Calculated properties

crystal  symmetry  functional  result
caesium hexafluorohafnate (Cs2HfF6)  P-3m1  r2SCAN+D3  cell volume V (Z = 1) 172.5 Å³; volume per atom 19.17 Å³
C4Nb2VW  Cm  r2SCAN+SOC  cell volume V 171.7 Å³; number of atoms in the cell 16
AgCsHfS3  P2_1/m  r2SCAN+rVV10  cell volume V (12 atoms) 304.0 Å³
PSc2Se  P6_3/mmc  DFT-r2SCAN  cell volume V (8 atoms) 157.3 Å³
KMgSb  P4/nmm  DFT-r2SCAN  cell volume V 191.8 Å³; number of formula units Z 2
Cs2F6Tc  P-3m1  DFT-r2SCAN  cell volume V (9 atoms) 169.4 Å³
BiCa2Sb2  Immm  rMS-RPBEl  cell volume V 312.5 Å³; number of atoms in the cell 10
AsCuGeTe  Pmn2_1  r2SCAN+rVV10  cell volume V 192.2 Å³; number of formula units Z 2
Tb2TeO6  P312  DFT-r2SCAN  cell volume V 124.7 Å³; number of atoms in the cell 9; volume per atom 13.86 Å³
ZrZnGa2  P4/mmm  DFT-r2SCAN  cell volume V 66.08 Å³; number of atoms in the cell 4
ordered In0.2Ga0.8Sb0.4As0.6  R3m  PET-OMat-S (machine-learned potential)  cell volume V (hexagonal axes) 824.7 Å³; number of atoms in the cell 30
Al3RhTi2  P3m1  rSCAN  cell volume V 94.97 Å³; number of atoms in the cell 6
titanium disulphide (TiS2)  P2_1/c  PET-OMAD-S (machine-learned potential)  cell volume V (12 atoms) 206.6 Å³; volume per atom 17.21 Å³
Zr2MoC2  P4/mbm  DFT-PBEsol  cell volume V 125.9 Å³; number of atoms in the cell 10; volume per atom 12.59 Å³
Hf5Nb3  Pm  DFT (LDA)  cell volume V 155.6 Å³; number of atoms in the cell 8; volume per atom 19.45 Å³
F3O3V2  P1  r2SCAN+U  cell volume V (Z = 3) 297.8 Å³